{"formula": "K2Co(CO3)2·4H2O", "sg": "P2_1/c", "xc": "r²SCAN+U+rVV10 and HSE06", "wavenumber ν̃ of the most intense IR line [1/cm]": 2851, "band strength A of the most intense IR absorption [km/mol]": 4009, "ΣI_IR [km/mol]": 26445, "highest polar longitudinal optical phonon frequency [1/cm]": 3411}
{"formula": "PaCl4", "sg": "I4_1/amd", "xc": "r²SCAN+rVV10 and HSE06", "wavenumber ν̃ of the most intense IR line [1/cm]": 223, "band strength A of the most intense IR absorption [km/mol]": 669, "ΣI_IR [km/mol]": 1312, "highest polar longitudinal optical phonon frequency [1/cm]": 308}
{"formula": "kesterite Cu2BeSnSe4", "xc": "r2SCAN meta-GGA", "wavenumber ν̃ of the most intense IR line [1/cm]": 456, "band strength A of the most intense IR absorption [km/mol]": 796, "ΣI_IR [km/mol]": 1785, "highest polar longitudinal optical phonon frequency [1/cm]": 467}
{"formula": "Cu4O(PO4)2", "sg": "P-1", "xc": "r²SCAN and HSE06", "wavenumber ν̃ of the most intense IR line [1/cm]": 1065, "band strength A of the most intense IR absorption [km/mol]": 1808, "ΣI_IR [km/mol]": 10860, "highest polar longitudinal optical phonon frequency [1/cm]": 1178}
{"formula": "CuAu-ordered GaAlN2", "xc": "r2SCAN meta-GGA", "wavenumber ν̃ of the most intense IR line [1/cm]": 583, "band strength A of the most intense IR absorption [km/mol]": 1530, "ΣI_IR [km/mol]": 3811, "highest polar longitudinal optical phonon frequency [1/cm]": 835}
{"formula": "Sr6YMn(BO3)6", "sg": "P-1", "xc": "r²SCAN+U and HSE06", "wavenumber ν̃ of the most intense IR line [1/cm]": 1176, "band strength A of the most intense IR absorption [km/mol]": 6995, "ΣI_IR [km/mol]": 24648, "highest polar longitudinal optical phonon frequency [1/cm]": 1364}
{"formula": "CsClO4", "sg": "Pnma", "xc": "r2SCAN meta-GGA", "wavenumber ν̃ of the most intense IR line [1/cm]": 1079, "band strength A of the most intense IR absorption [km/mol]": 657, "ΣI_IR [km/mol]": 2111, "highest polar longitudinal optical phonon frequency [1/cm]": 1184}
{"formula": "K2FeF5", "sg": "C2/m", "xc": "r²SCAN+U and HSE06", "wavenumber ν̃ of the most intense IR line [1/cm]": 475, "band strength A of the most intense IR absorption [km/mol]": 388, "ΣI_IR [km/mol]": 1876, "highest polar longitudinal optical phonon frequency [1/cm]": 574}
{"formula": "FeIn(BO3)2", "sg": "R-3", "xc": "r²SCAN+U and HSE06", "wavenumber ν̃ of the most intense IR line [1/cm]": 1227, "band strength A of the most intense IR absorption [km/mol]": 5933, "ΣI_IR [km/mol]": 9635, "highest polar longitudinal optical phonon frequency [1/cm]": 1391}
{"formula": "SiPN3", "sg": "P2_1", "xc": "r2SCAN meta-GGA", "wavenumber ν̃ of the most intense IR line [1/cm]": 1328, "band strength A of the most intense IR absorption [km/mol]": 1583, "ΣI_IR [km/mol]": 7251, "highest polar longitudinal optical phonon frequency [1/cm]": 1485}
{"formula": "β-K2SO4-type Cs2ZnCl4", "xc": "r²SCAN+rVV10 and r²SCAN", "wavenumber ν̃ of the most intense IR line [1/cm]": 296, "band strength A of the most intense IR absorption [km/mol]": 120, "ΣI_IR [km/mol]": 658, "highest polar longitudinal optical phonon frequency [1/cm]": 314}
{"formula": "alpha-Si3N4", "xc": "r2SCAN meta-GGA", "wavenumber ν̃ of the most intense IR line [1/cm]": 848, "band strength A of the most intense IR absorption [km/mol]": 2462, "ΣI_IR [km/mol]": 9149, "highest polar longitudinal optical phonon frequency [1/cm]": 1126}
{"formula": "TlScS2", "sg": "P6_3/mmc", "xc": "r2SCAN meta-GGA", "wavenumber ν̃ of the most intense IR line [1/cm]": 217, "band strength A of the most intense IR absorption [km/mol]": 1914, "ΣI_IR [km/mol]": 2751, "highest polar longitudinal optical phonon frequency [1/cm]": 367}
{"formula": "matlockite-type BiOI", "xc": "r²SCAN+rVV10 and r²SCAN", "wavenumber ν̃ of the most intense IR line [1/cm]": 246, "band strength A of the most intense IR absorption [km/mol]": 1866, "ΣI_IR [km/mol]": 2630, "highest polar longitudinal optical phonon frequency [1/cm]": 497}
{"formula": "Ag2Zn(SCN)4", "sg": "C2/c", "xc": "r2SCAN meta-GGA", "wavenumber ν̃ of the most intense IR line [1/cm]": 2188, "band strength A of the most intense IR absorption [km/mol]": 1856, "ΣI_IR [km/mol]": 5777, "highest polar longitudinal optical phonon frequency [1/cm]": 2216}
{"formula": "Rb2Co(H2P2O7)2·2H2O", "sg": "P-1", "xc": "r²SCAN+U and HSE06", "wavenumber ν̃ of the most intense IR line [1/cm]": 2620, "band strength A of the most intense IR absorption [km/mol]": 8021, "ΣI_IR [km/mol]": 35260, "highest polar longitudinal optical phonon frequency [1/cm]": 3480}